When NiAgSn6 [R-3, #148] is calculated with DFT (r2SCAN), the Sn 5p PDOS per atom integrated over occupied states is 2.4 and the occupied Sn 5p band center relative to the Fermi level is -3.11 eV.
We ran r²SCAN+rVV10 on C11H8Cl2N2OZn [C2/c] and found that its C 2p PDOS per atom integrated over occupied states is 2.7, its occupied C 2p band centre relative to the VBM is -4.94 eV, its O 2p PDOS per atom integrated over occupied states is 4.6, its occupied O 2p band centre relative to the VBM is -3.02 eV, its Cl 3p PDOS per atom integrated over occupied states is 5.7 and its occupied Cl 3p band centre relative to the VBM is -1.03 eV.
When C14H22CoN4O12 [P-1, #2] is calculated with r²SCAN+rVV10, the N 2p PDOS per atom integrated over occupied states is 3.5, the occupied N 2p band centre relative to the VBM is -5.99 eV, the H 1s PDOS per atom integrated over occupied states is 0.5, the occupied H 1s band centre relative to the VBM is -6.66 eV, the Co 3d PDOS per atom integrated over occupied states is 7.2 and the occupied Co 3d band centre relative to the VBM is -1.71 eV.
When K2RhOs3O12 [R-3m] is calculated with DFT (r2SCAN), the O 2p PDOS per atom integrated over occupied states is 4.8 and the occupied O 2p band center relative to the Fermi level is -4.36 eV.
We ran DFT (r2SCAN) on FeIr2Cu [C2/m, #12] and found that its Fe 3d PDOS per atom integrated over occupied states is 6.5, its occupied Fe 3d band center relative to the Fermi level is -3.52 eV, its Ir 5d PDOS per atom integrated over occupied states is 8.0, its occupied Ir 5d band center relative to the Fermi level is -3.41 eV, its Cu 3d PDOS per atom integrated over occupied states is 9.7 and its occupied Cu 3d band center relative to the Fermi level is -2.99 eV.
When Ba2AgAu7 [P-4m2, #115] is calculated with DFT (r2SCAN), the Ba 5p PDOS per atom integrated over occupied states is 6.0, the occupied Ba 5p band center relative to the Fermi level is -13.84 eV, the Ag 4d PDOS per atom integrated over occupied states is 9.9, the occupied Ag 4d band center relative to the Fermi level is -4.55 eV, the Au 5d PDOS per atom integrated over occupied states is 9.8 and the occupied Au 5d band center relative to the Fermi level is -4.29 eV.
When Fr2MgTe2 [Ibam] is calculated with r²SCAN+rVV10, the Te 5s PDOS per atom integrated over occupied states is 1.9, the occupied Te 5s band centre relative to the VBM is -9.71 eV, the Te 5p PDOS per atom integrated over occupied states is 5.3 and the occupied Te 5p band centre relative to the VBM is -1.01 eV.
When MgRhZn6 [P6/mmm, #191] is calculated with DFT (r2SCAN), the Rh 4d PDOS per atom integrated over occupied states is 8.8, the occupied Rh 4d band center relative to the Fermi level is -2.58 eV, the Zn 3d PDOS per atom integrated over occupied states is 10 and the occupied Zn 3d band center relative to the Fermi level is -7.88 eV.
We ran r²SCAN+U on AgCu2IrCl8 [P-1, #2] and found that its Cl 3p PDOS per atom integrated over occupied states is 5.4 and its occupied Cl 3p band center relative to the Fermi level is -3.25 eV.
We ran DFT (r2SCAN) on ScZnGaSn [Pmmm] and found that its Sc 3d PDOS per atom integrated over occupied states is 2.2, its occupied Sc 3d band center relative to the Fermi level is -2.14 eV, its Zn 3d PDOS per atom integrated over occupied states is 10, its occupied Zn 3d band center relative to the Fermi level is -7.75 eV, its Ga 4s PDOS per atom integrated over occupied states is 1.3 and its occupied Ga 4s band center relative to the Fermi level is -6.36 eV.
When YPO4·2H2O [C2/c, #15] is calculated with r²SCAN+rVV10, the Y 4d PDOS per atom integrated over occupied states is 1.1, the occupied Y 4d band centre relative to the VBM is -3.01 eV, the H 1s PDOS per atom integrated over occupied states is 0.4, the occupied H 1s band centre relative to the VBM is -6.45 eV, the P 3p PDOS per atom integrated over occupied states is 1.0 and the occupied P 3p band centre relative to the VBM is -4.52 eV.
We ran DFT (r2SCAN) on RhIr8 [I4/mmm] and found that its Rh 4d PDOS per atom integrated over occupied states is 8.2, its occupied Rh 4d band center relative to the Fermi level is -3.39 eV, its Ir 5d PDOS per atom integrated over occupied states is 7.8 and its occupied Ir 5d band center relative to the Fermi level is -3.99 eV.
We ran DFT (r2SCAN) on Sr2TiSnO6 [Fm-3m, #225] and found that its Ti 3d PDOS per atom integrated over occupied states is 2.0, its occupied Ti 3d band centre relative to the VBM is -3.25 eV, its Sn 5s PDOS per atom integrated over occupied states is 0.6, its occupied Sn 5s band centre relative to the VBM is -6.64 eV, its Sn 5p PDOS per atom integrated over occupied states is 0.9 and its occupied Sn 5p band centre relative to the VBM is -4.09 eV.
When KNaNpBr6 [P-31c, #163] is calculated with r²SCAN+U, the K 3p PDOS per atom integrated over occupied states is 6.0, the occupied K 3p band centre relative to the VBM is -11.92 eV, the Np 6d PDOS per atom integrated over occupied states is 2.2, the Np 5f PDOS per atom integrated over occupied states is 3.8, the occupied Np 5f band centre relative to the VBM is -0.93 eV and the Br 4p PDOS per atom integrated over occupied states is 5.4.
When Rb3ScSb2 [Ibam] is calculated with r²SCAN+rVV10, the Rb 4p PDOS per atom integrated over occupied states is 6.0, the occupied Rb 4p band centre relative to the VBM is -12.19 eV, the Sc 3d PDOS per atom integrated over occupied states is 1.6, the occupied Sc 3d band centre relative to the VBM is -1.09 eV, the Sb 5s PDOS per atom integrated over occupied states is 1.7 and the occupied Sb 5s band centre relative to the VBM is -8.00 eV.
When NbGaSb [P4/nmm, #129] is calculated with DFT (r2SCAN), the Sb 5s PDOS per atom integrated over occupied states is 1.5, the occupied Sb 5s band center relative to the Fermi level is -9.47 eV, the Sb 5p PDOS per atom integrated over occupied states is 3.3 and the occupied Sb 5p band center relative to the Fermi level is -3.10 eV.
We ran DFT (r2SCAN) on β-CoSn3 and found that its Co 3d PDOS per atom integrated over occupied states is 8.0, its occupied Co 3d band center relative to the Fermi level is -1.82 eV, its Sn 5s PDOS per atom integrated over occupied states is 1.5, its occupied Sn 5s band center relative to the Fermi level is -7.22 eV, its Sn 5p PDOS per atom integrated over occupied states is 2.5 and its occupied Sn 5p band center relative to the Fermi level is -3.63 eV.
When LiRuO4 [Cmcm, #63] is calculated with DFT (r2SCAN), the Ru 4d PDOS per atom integrated over occupied states is 5.2, the occupied Ru 4d band center relative to the Fermi level is -7.00 eV, the O 2p PDOS per atom integrated over occupied states is 4.7 and the occupied O 2p band center relative to the Fermi level is -4.34 eV.
When W3MoTe4Se4 [P3m1, #156] is calculated with r²SCAN+rVV10, the Te 5p PDOS per atom integrated over occupied states is 4.1, the occupied Te 5p band centre relative to the VBM is -3.27 eV, the Se 4p PDOS per atom integrated over occupied states is 4.3 and the occupied Se 4p band centre relative to the VBM is -4.00 eV.
When Ca2NiCu3Ge4 [P-4m2] is calculated with DFT (r2SCAN), the Ni 3d PDOS per atom integrated over occupied states is 8.9, the occupied Ni 3d band center relative to the Fermi level is -1.91 eV, the Cu 3d PDOS per atom integrated over occupied states is 9.7, the occupied Cu 3d band center relative to the Fermi level is -3.61 eV, the Ge 4s PDOS per atom integrated over occupied states is 1.6 and the occupied Ge 4s band center relative to the Fermi level is -8.75 eV.
We ran DFT (r2SCAN) on La2ScAgO [P4/mmm, #123] and found that its La 5d PDOS per atom integrated over occupied states is 2.3, its occupied La 5d band center relative to the Fermi level is -1.57 eV, its La 4f PDOS per atom integrated over occupied states is 0.1, its occupied La 4f band center relative to the Fermi level is -2.13 eV, its Sc 3d PDOS per atom integrated over occupied states is 1.6 and its occupied Sc 3d band center relative to the Fermi level is -1.89 eV.
When Sr2SnBiN [P4/mmm] is calculated with r²SCAN+rVV10, the Bi 6p PDOS per atom integrated over occupied states is 4.3, the occupied Bi 6p band center relative to the Fermi level is -2.08 eV, the N 2p PDOS per atom integrated over occupied states is 4.4 and the occupied N 2p band center relative to the Fermi level is -2.61 eV.
When CsCm(SeO4)2 [P-3] is calculated with DFT (r2SCAN), the Cs 5p PDOS per atom integrated over occupied states is 6.0, the occupied Cs 5p band centre relative to the VBM is -5.94 eV, the number of electrons in occupied 6d states per curium atom is 1.1, the centroid of the occupied Cm 6d PDOS (VBM set to zero) is -3.79 eV, the number of electrons in occupied 5f states per curium atom is 7.1 and the centroid of the occupied Cm 5f PDOS (VBM set to zero) is -0.59 eV.
When Na3AgSn2O6 [C2/m, #12] is calculated with DFT (r2SCAN), the O 2p PDOS per atom integrated over occupied states is 5.1 and the occupied O 2p band centre relative to the VBM is -3.03 eV.
We ran DFT (r2SCAN) on Sr3Zn4 [Cmcm, #63] and found that its Zn 3d PDOS per atom integrated over occupied states is 10 and its occupied Zn 3d band center relative to the Fermi level is -7.29 eV.
When Sr2Ta2O7 (strontium pyrotantalate) [Cmc21, #36] is calculated with DFT (r2SCAN), the Ta 5d PDOS per atom integrated over occupied states is 2.4, the occupied Ta 5d band centre relative to the VBM is -3.56 eV, the O 2p PDOS per atom integrated over occupied states is 5.0 and the occupied O 2p band centre relative to the VBM is -2.14 eV.
When TaRhIr2 [P4/mmm, #123] is calculated with DFT (r2SCAN), the Ta 5d PDOS per atom integrated over occupied states is 3.8, the occupied Ta 5d band center relative to the Fermi level is -3.74 eV, the Rh 4d PDOS per atom integrated over occupied states is 8.2, the occupied Rh 4d band center relative to the Fermi level is -3.30 eV, the Ir 5d PDOS per atom integrated over occupied states is 7.9 and the occupied Ir 5d band center relative to the Fermi level is -3.55 eV.
We ran DFT (r2SCAN) on D022 VPd3 and found that its V 3d PDOS per atom integrated over occupied states is 3.7, its occupied V 3d band center relative to the Fermi level is -1.82 eV, its Pd 4d PDOS per atom integrated over occupied states is 9.3 and its occupied Pd 4d band center relative to the Fermi level is -3.08 eV.
When SrIrGeSi2 [I4mm, #107] is calculated with DFT (r2SCAN), the Si 3p PDOS per atom integrated over occupied states is 2.8 and the occupied Si 3p band center relative to the Fermi level is -3.69 eV.
When YPtAl6 [P4/mmm, #123] is calculated with DFT (r2SCAN), the Y 4d PDOS per atom integrated over occupied states is 2.1, the occupied Y 4d band center relative to the Fermi level is -2.45 eV, the Pt 5d PDOS per atom integrated over occupied states is 9.0, the occupied Pt 5d band center relative to the Fermi level is -4.84 eV, the Al 3p PDOS per atom integrated over occupied states is 2.2 and the occupied Al 3p band center relative to the Fermi level is -3.68 eV.
We ran DFT (r2SCAN) on Ba2Ni4Ga3Sn [P-4m2, #115] and found that its Ba 5p PDOS per atom integrated over occupied states is 5.9, its occupied Ba 5p band center relative to the Fermi level is -13.14 eV, its Ni 3d PDOS per atom integrated over occupied states is 9.0, its occupied Ni 3d band center relative to the Fermi level is -1.58 eV, its Ga 4s PDOS per atom integrated over occupied states is 1.5 and its occupied Ga 4s band center relative to the Fermi level is -6.22 eV.
We ran DFT (r2SCAN) on Ba2Mg6PdGa [R-3m, #166] and found that its Ba 5p PDOS per atom integrated over occupied states is 6.0, its occupied Ba 5p band center relative to the Fermi level is -14.39 eV, its Pd 4d PDOS per atom integrated over occupied states is 9.7, its occupied Pd 4d band center relative to the Fermi level is -3.43 eV, its Ga 4s PDOS per atom integrated over occupied states is 1.7 and its occupied Ga 4s band center relative to the Fermi level is -6.23 eV.